First-principles data

BaZnOTe [P6_3mc, hexagonal], hole transport by HSE06 + spin-orbit coupling -> Seebeck coefficient (1e+18 cm⁻³ doping, 300 K) 434 μV/K, Seebeck coefficient (1e+19 cm⁻³ doping, 300 K) 243 μV/K, Seebeck coefficient (1e+20 cm⁻³ doping, 300 K) 89 μV/K, Seebeck coefficient (1e+21 cm⁻³ doping, 300 K) 19 μV/K
scheelite-type ZrGeO4, hole transport by r²SCAN + spin-orbit coupling -> Seebeck coefficient (1e+18 cm⁻³ doping, 300 K) 766 μV/K, Seebeck coefficient (1e+19 cm⁻³ doping, 300 K) 568 μV/K, Seebeck coefficient (1e+20 cm⁻³ doping, 300 K) 370 μV/K, Seebeck coefficient (1e+21 cm⁻³ doping, 300 K) 182 μV/K
calcium titanate-type MgAl2O4, hole transport by r²SCAN + spin-orbit coupling -> Seebeck coefficient (1e+18 cm⁻³ doping, 300 K) 676 μV/K, Seebeck coefficient (1e+19 cm⁻³ doping, 300 K) 479 μV/K, Seebeck coefficient (1e+20 cm⁻³ doping, 300 K) 286 μV/K, Seebeck coefficient (1e+21 cm⁻³ doping, 300 K) 123 μV/K
CaZnAs [C2/m, monoclinic], electron carriers by r²SCAN + spin-orbit coupling (remark: The undoped crystal's own electrons and holes change the coefficient by 10 μV/K or more up to 10¹⁸ per cm³ at 600 K and up to 10¹⁹ at 900 K, and the second set's often at heavier doping and lower temperature too. Those values hang on the gap, and on giving electrons and holes the same relaxation time. r2SCAN usually makes a gap too narrow. HSE06 gives these bands a gap of 0.77 eV) -> Seebeck coefficient (1e+18 cm⁻³ doping, 300 K) -427 μV/K, Seebeck coefficient (1e+19 cm⁻³ doping, 300 K) -233 μV/K, Seebeck coefficient (1e+20 cm⁻³ doping, 300 K) -82 μV/K, Seebeck coefficient (1e+21 cm⁻³ doping, 300 K) -69 μV/K
ordered Ba3As0.5P1.5 [R3, rhombohedral], electron carriers by HSE06 + spin-orbit coupling -> Seebeck coefficient (1e+18 cm⁻³ doping, 300 K) -333 μV/K, Seebeck coefficient (1e+19 cm⁻³ doping, 300 K) -152 μV/K, Seebeck coefficient (1e+20 cm⁻³ doping, 300 K) -42 μV/K
Hf7TiO16 [P1], holes by HSE06 + spin-orbit coupling -> Seebeck coefficient (1e+18 cm⁻³ doping, 300 K) 617 μV/K, Seebeck coefficient (1e+19 cm⁻³ doping, 300 K) 421 μV/K, Seebeck coefficient (1e+20 cm⁻³ doping, 300 K) 238 μV/K, Seebeck coefficient (1e+21 cm⁻³ doping, 300 K) 110 μV/K
SrCa2As2 [P-3m1], electrons by r²SCAN + spin-orbit coupling -> Seebeck coefficient (1e+18 cm⁻³ doping, 300 K) -559 μV/K, Seebeck coefficient (1e+19 cm⁻³ doping, 300 K) -362 μV/K, Seebeck coefficient (1e+20 cm⁻³ doping, 300 K) -178 μV/K, Seebeck coefficient (1e+21 cm⁻³ doping, 300 K) -64 μV/K
ordered Ba0.5Sr1.5Ge [Pmc2_1, orthorhombic], hole transport by r²SCAN + spin-orbit coupling (remark: The undoped crystal's own electrons and holes change the coefficient by 10 μV/K or more up to 10¹⁸ per cm³ at 600 K and up to 10¹⁹ at 900 K, and the second set's often at heavier doping and lower temperature too. Those values, of which some even have their sign reversed, hang on the gap, and on giving electrons and holes the same relaxation time. r2SCAN usually makes a gap too narrow. HSE06 gives these bands a gap of 0.54 eV) -> Seebeck coefficient (1e+18 cm⁻³ doping, 300 K) 418 μV/K, Seebeck coefficient (1e+19 cm⁻³ doping, 300 K) 227 μV/K, Seebeck coefficient (1e+20 cm⁻³ doping, 300 K) 77 μV/K
double perovskite Ba2MgWO6 [Fm-3m, cubic], hole transport by r²SCAN + spin-orbit coupling -> Seebeck coefficient (1e+18 cm⁻³ doping, 300 K) 756 μV/K, Seebeck coefficient (1e+19 cm⁻³ doping, 300 K) 558 μV/K, Seebeck coefficient (1e+20 cm⁻³ doping, 300 K) 361 μV/K, Seebeck coefficient (1e+21 cm⁻³ doping, 300 K) 174 μV/K
Se2O5 [P2_1/c, monoclinic], electron carriers by HSE06 + spin-orbit coupling -> Seebeck coefficient (1e+18 cm⁻³ doping, 300 K) -662 μV/K, Seebeck coefficient (1e+19 cm⁻³ doping, 300 K) -464 μV/K, Seebeck coefficient (1e+20 cm⁻³ doping, 300 K) -270 μV/K, Seebeck coefficient (1e+21 cm⁻³ doping, 300 K) -97 μV/K
Ag3Ga3SiSe8 [P-4, tetragonal], electron carriers by r²SCAN + spin-orbit coupling -> Seebeck coefficient (1e+18 cm⁻³ doping, 300 K) -264 μV/K, Seebeck coefficient (1e+19 cm⁻³ doping, 300 K) -101 μV/K, Seebeck coefficient (1e+20 cm⁻³ doping, 300 K) -27 μV/K
Ba2Zn2P2O [C2/m, monoclinic], hole transport by r²SCAN + spin-orbit coupling (remark: The undoped crystal's own electrons and holes change the coefficient by 10 μV/K or more up to 10¹⁸ per cm³ at 900 K, and the second set's often at heavier doping and lower temperature too. Those values hang on the gap, and on giving electrons and holes the same relaxation time. r2SCAN usually makes a gap too narrow. HSE06 gives these bands a gap of 1.61 eV) -> Seebeck coefficient (1e+18 cm⁻³ doping, 300 K) 518 μV/K, Seebeck coefficient (1e+19 cm⁻³ doping, 300 K) 330 μV/K, Seebeck coefficient (1e+20 cm⁻³ doping, 300 K) 198 μV/K, Seebeck coefficient (1e+21 cm⁻³ doping, 300 K) 77 μV/K
Bi2SiO5 [C2/c, monoclinic], electron carriers by r²SCAN + spin-orbit coupling -> Seebeck coefficient (1e+18 cm⁻³ doping, 300 K) -596 μV/K, Seebeck coefficient (1e+19 cm⁻³ doping, 300 K) -398 μV/K, Seebeck coefficient (1e+20 cm⁻³ doping, 300 K) -208 μV/K, Seebeck coefficient (1e+21 cm⁻³ doping, 300 K) -55 μV/K
LiBaZr2F11 [I4/m, tetragonal], electron carriers by r²SCAN + spin-orbit coupling (remark: The electrons are so heavy that they may hop rather than move in bands, which the calculation assumes) -> Seebeck coefficient (1e+18 cm⁻³ doping, 300 K) -800 μV/K, Seebeck coefficient (1e+19 cm⁻³ doping, 300 K) -602 μV/K, Seebeck coefficient (1e+20 cm⁻³ doping, 300 K) -402 μV/K, Seebeck coefficient (1e+21 cm⁻³ doping, 300 K) -196 μV/K
YCuMgTe3 [P2_1/m, monoclinic], hole transport by r²SCAN + spin-orbit coupling (remark: The undoped crystal's own electrons and holes change the coefficient by 10 μV/K or more up to 10¹⁸ per cm³ at 600 K and up to 10¹⁹ at 900 K, and the second set's often at heavier doping and lower temperature too. Those values hang on the gap, and on giving electrons and holes the same relaxation time. r2SCAN usually makes a gap too narrow. HSE06 gives these bands a gap of 0.88 eV) -> Seebeck coefficient (1e+18 cm⁻³ doping, 300 K) 430 μV/K, Seebeck coefficient (1e+19 cm⁻³ doping, 300 K) 240 μV/K, Seebeck coefficient (1e+20 cm⁻³ doping, 300 K) 95 μV/K
MgSb4Te7 [P-3m1, trigonal], hole transport by r²SCAN + spin-orbit coupling (remark: The undoped crystal's own electrons and holes change the coefficient by 10 μV/K or more up to 10¹⁸ per cm³ at 300 K, up to 10¹⁹ at 600 K and up to 10²⁰ at 900 K, and the second set's often at heavier doping and lower temperature too. Those values, of which some even have their sign reversed, hang on the gap, and on giving electrons and holes the same relaxation time. r2SCAN can close a real gap. HSE06 gives these bands a gap of 0.12 eV) -> Seebeck coefficient (1e+18 cm⁻³ doping, 300 K) 78 μV/K